Calculated properties

Crystal  Symmetry  Theory  Unit cell volume (8 atoms) [Å³]
CrB-type ScSi  Cmcm, #63  r2SCAN meta-GGA  144.6